First-principles data

When holes in TlVO2(SO4)·3H2O in P21, No. 4 is calculated with HSE06+SOC (remark: The holes are so heavy that they may hop rather than move in bands, which the calculation assumes), the thermoelectric power (TEP) at 300 K with doping of 1e+18 per cubic centimetre is 774 μV/K, the thermoelectric power (TEP) at 300 K with doping of 1e+19 per cubic centimetre is 576 μV/K, the thermoelectric power (TEP) at 300 K with doping of 1e+20 per cubic centimetre is 378 μV/K and the thermoelectric power (TEP) at 300 K with doping of 1e+21 per cubic centimetre is 181 μV/K.

We ran HSE06+D3 on Sr2TeCl2 in R-3m, No. 166 (on the lattice of Sr2TeBr2) and found that its calculated direct band gap is 3.839 eV, its G_H is 4.71 GPa, its VRH-averaged elastic modulus E is 11.26 GPa, its elastic tensor component C11 is 39.81 GPa, its elastic tensor component C12 is 8.17 GPa and its elastic tensor component C13 is -0.38 GPa.

We ran LDA on BaAgSeF in P4/nmm, No. 129 (+3% uniaxial strain along [100]) and found that its lowest optical-branch frequency at the BZ center (negative for an imaginary mode) is 46.98 1/cm.

When TiRh2Al3 in P4/mmm, No. 123 (+1.5% biaxial strain in the (001) plane, other dimensions held) is calculated with HSE06, the lowest optical-branch frequency at the BZ center (negative for an imaginary mode) is 110.7 1/cm.

When tetragonal PbTiO3 in P4mm is calculated with r²SCAN, the V_zz(Pb) is -8.74 ×10²¹ V/m², the asymmetry parameter η of the Pb EFG tensor is 0.00, the V_zz(Ti) is 2.41 ×10²¹ V/m², the asymmetry parameter η of the Ti EFG tensor is 0.00, the absolute value of the nuclear quadrupole coupling constant of titanium is 14.4 MHz and the frequency of the uppermost Ti NQR line is 3.08 MHz.

When Hf2GeSiO8 in P-4m2 (+1.5% biaxial strain in the (001) plane) is calculated with HSE06@PBE, the calculated direct band gap is 4.827 eV.

When MgIr3 in Imm2 (-2.25% biaxial strain in the (001) plane, other dimensions held) is calculated with r²SCAN, the lowest optical-branch frequency at the BZ center (negative for an imaginary mode) is 125.8 1/cm.

When K3Cu2O4 in Cmcm, No. 63 is calculated with r²SCAN, the incompressibility is 46 GPa.

When LaMg2H7 in P41212, No. 92 is calculated with r²SCAN (remark: signs depend on the cell's orientation), the Pockels tensor component r41 is 0.27 pm/V.

We ran HSE06+SOC on AgBi2Se3Cl in P21/m, No. 11 and found that its undoped Seebeck coefficient along the best-conducting direction at 600 K is -232 μV/K, its undoped Seebeck coefficient along the best-conducting direction at 900 K is -125 μV/K, its zero-doping Seebeck coefficient at 600 K in the second most conductive principal direction is 239 μV/K, its zero-doping Seebeck coefficient at 900 K in the second most conductive principal direction is 200 μV/K, its Seebeck coeff. (intrinsic, 3rd most conductive direction, 600 K) is 191 μV/K and its Seebeck coeff. (intrinsic, 3rd most conductive direction, 900 K) is 218 μV/K.

When Fe3Ir in Fm-3m, No. 225 is calculated with r²SCAN, the largest atomic magnetic moment is 3.08 μB, the J_s is 2.20 T, the absolute spin polarisation at the Fermi level is 15 % and the energy by which FM order is favored over the best competing order is 177 meV per magnetic atom.

We ran r²SCAN+rVV10 on Tl3Bi2CrS6 in C2/m, No. 12 and found that its hole effective mass at 3° from the c* axis is 0.57 m0, its hole mass along the b-axis is 0.84 m0 and its hole mass 3° off the a-axis is 0.88 m0.